According to r2SCAN+U+rVV10, Mn2SiO3(OH)2·H2O (Pca21) has an exfoliation energy without relaxing the layer of 72.8 meV/Å², a layer spacing in the crystal of 7.18 Å and a shortest contact between layers of 1.56 Å.

At the r2SCAN+rVV10 level, Na3NpO4(OH)2·6H2O (C2/c) shows an exfoliation energy without relaxing the layer of 52.2 meV/Å², a layer spacing in the crystal of 5.03 Å and a shortest contact between layers of 1.77 Å.